First-principles data

GGA-PBEsol run on KLaTl2I6 [R3] finished: volume of the conventional unit cell (hexagonal axes) = 1401 Å³, number of formula units Z = 3
r²SCAN run on LaV2Al20 [Fd-3m] finished: volume of the conventional unit cell = 3042 Å³, number of atoms in the cell = 184
MACE-MPA-0 (machine-learned potential) run on Pb9Te2Se [C2/m] finished: volume of the conventional unit cell = 798.4 Å³, number of formula units Z = 2
CHGNet 0.3.0 (machine-learned potential) run on ilmenite-type KSbO3 finished: volume of the conventional unit cell (hexagonal axes) = 482.5 Å³, number of atoms in the cell = 30
r2SCAN+D3(BJ)-ATM run on ilmenite CdSnO3 [R-3] finished: volume of the conventional unit cell (hexagonal axes, Z = 6) = 387.4 Å³
r²SCAN run on Zr3NbWMoB2N4 [Amm2] finished: volume of the conventional unit cell (Z = 2) = 270.2 Å³
PET-MAD-S 1.6 (machine-learned potential) run on BaPdAlGa [R3m] finished: volume of the conventional unit cell (hexagonal axes, 12 atoms) = 302.0 Å³
GGA-PBEsol run on PbHfN2O8 [P-3] finished: volume of the conventional unit cell (12 atoms) = 138.0 Å³
SevenNet-0 (machine-learned potential) run on Cu2AlGaS4 [P-3m1] finished: volume of the conventional unit cell (8 atoms) = 155.0 Å³, volume per atom = 19.38 Å³
vdW-DF-cx run on BaInAlO4 [I4mm] finished: volume of the conventional unit cell = 183.8 Å³, number of atoms in the cell = 14
PET-MAD-S 1.6+D3(BJ) (machine-learned potential) run on In3Al2N5 [Imm2] finished: volume of the conventional unit cell = 263.3 Å³, number of formula units Z = 2
revPBE+D3 run on zircon-type YCrO4 (remark: D3 may have made this false) finished: volume of the conventional unit cell = 324.5 Å³, number of atoms in the cell = 24
r²SCAN run on Cu2Ga2O5 [Cmc2_1] finished: volume of the conventional unit cell (Z = 4) = 347.4 Å³
r2SCAN+U run on FeSi2O5 [Cccm] finished: volume of the conventional unit cell = 463.4 Å³, number of atoms in the cell = 32, volume per atom = 14.48 Å³
GGA-PBEsol run on Ga2Al2AsP3 [Fmm2] finished: volume of the conventional unit cell = 668.2 Å³, number of formula units Z = 4
GGA-PBE run on CaSn2Sb2 [P-3m1] finished: volume of the conventional unit cell = 167.1 Å³, number of formula units Z = 1